MACE-MPA-0 (machine-learned potential) gives TaTi2Mo5 (space group Fmmm) a unit-cell volume of 514.5 Å³ and a number of atoms in the cell of 32.

SevenNet-l3i5+D3(BJ) (machine-learned potential) predicts that AlGaS2 (space group Cm) has a unit-cell volume of 516.1 Å³, a number of atoms in the cell of 24 and a volume per atom of 21.50 Å³.

DFT (r2SCAN) predicts that rhombohedral Hg6(PF6)Te4F3 (space group R-3) has a unit-cell volume (hexagonal axes, Z = 6) of 3343 Å³.

r²SCAN+U predicts that monoclinic Ag3NiF6 (space group P21/c) has a unit-cell volume of 267.4 Å³ and a number of atoms in the cell of 20.

DFT (r2SCAN) predicts that V3Mn3Si2 (space group R3m) has a unit-cell volume (hexagonal axes, Z = 3) of 283.0 Å³.

r²SCAN+rVV10 gives trigonal CsKSeS (space group P3m1) a unit-cell volume of 147.7 Å³ and a number of formula units Z of 1.

r²SCAN+rVV10 gives orthorhombic ZnFeAuSe3 (space group Pmn21) a unit-cell volume (Z = 12) of 1621 Å³.

MACE-MPA-0 (machine-learned potential) predicts that α-quartz SiO2 (space group P3221) has a unit-cell volume (9 atoms) of 120.4 Å³.

DFT-PBEsol predicts that MgBe4SSe4 (space group R3m) has a unit-cell volume (hexagonal axes, Z = 3) of 539.0 Å³.

DFT (r2SCAN) predicts that tetragonal Zn14GaAl (space group P4/mmm) has a unit-cell volume (16 atoms) of 234.7 Å³ and a volume per atom of 14.67 Å³.

hybrid DFT (HSE06) gives tetragonal KNa2AsS4 (space group I-42m) a unit-cell volume (Z = 2) of 422.9 Å³.

DFT-PBEsol gives tetragonal Ti2TaWN2 (space group P4mm) a unit-cell volume (Z = 1) of 72.15 Å³.

MACE-MPA-0+D3(BJ) (machine-learned potential) predicts that shcherbinaite (V2O5) has a unit-cell volume of 183.2 Å³, a number of formula units Z of 2 and a volume per atom of 13.08 Å³.

MACE-MPA-0 (machine-learned potential) gives rhombohedral Ge2ZrSnO6 (space group R3m) a unit-cell volume (hexagonal axes, Z = 3) of 440.0 Å³ and a volume per atom of 14.67 Å³.

DFT (LDA) gives rhombohedral NiCoC2O6 (space group R-3) a unit-cell volume (hexagonal axes, Z = 3) of 253.9 Å³.

r²SCAN+D4 predicts that CuTe2 (space group R-3m) has a unit-cell volume (hexagonal axes) of 458.1 Å³ and a number of formula units Z of 6.

DFT-PBEsol predicts that orthorhombic Mg2Zn3S5 (space group Imm2) has a unit-cell volume of 409.8 Å³ and a number of formula units Z of 2.

PET-OMat-S+D3(BJ) (machine-learned potential) gives monoclinic GaSb3Se2Te4 (space group Pm) a unit-cell volume of 280.9 Å³, a number of formula units Z of 1 and a volume per atom of 28.09 Å³.

DFT (r2SCAN) gives orthorhombic Mg2CoNiIr2 (space group Ama2) a unit-cell volume of 347.5 Å³ and a number of formula units Z of 4.

DFT-PBEsol gives orthorhombic CuAlSTe (space group I212121) a unit-cell volume of 355.0 Å³, a number of atoms in the cell of 16 and a volume per atom of 22.19 Å³.

DFT (r2SCAN) predicts that AgAsSeS (space group R3m) has a unit-cell volume (hexagonal axes) of 242.2 Å³ and a number of atoms in the cell of 12.

revPBE predicts that monoclinic TaNb2N3 (space group C2/m) has a unit-cell volume of 264.6 Å³, a number of formula units Z of 4 and a volume per atom of 11.03 Å³.

DFT-PBEsol gives Mg4Cu2Zn (space group R-3m) a unit-cell volume (hexagonal axes) of 363.5 Å³ and a number of atoms in the cell of 21.

PET-OMAD-S (machine-learned potential) gives AlB3Sb4 (space group P-43m) a unit-cell volume (Z = 1) of 164.2 Å³.

Tersoff (force field) gives 4H-Si a unit-cell volume (8 atoms) of 160.3 Å³ and a volume per atom of 20.03 Å³.

DFT (r2SCAN) predicts that hexagonal Sc2CI (space group P63/mmc) has a unit-cell volume of 151.0 Å³ and a number of formula units Z of 2.

DFT-PBE predicts that rock-salt HfN has a unit-cell volume (8 atoms) of 92.44 Å³.

DFT-PBEsol gives triclinic Ti4Nb2Mo (space group P-1) a unit-cell volume (7 atoms) of 115.8 Å³.

r²SCAN+D3(BJ) gives hexagonal HfTe2 (space group P63mc) a unit-cell volume of 188.0 Å³ and a number of formula units Z of 2.

hybrid DFT (HSE06) predicts that tetragonal CdSnS2 (space group P4/mmm) has a unit-cell volume of 89.16 Å³ and a number of atoms in the cell of 4.

SevenNet-0 (machine-learned potential) predicts that tetragonal CoAl8 (space group I4/mmm) has a unit-cell volume (Z = 2) of 276.3 Å³.

DFT-PBE predicts that Sn2GeTe3 (space group P-3m1) has a unit-cell volume of 184.9 Å³ and a number of atoms in the cell of 6.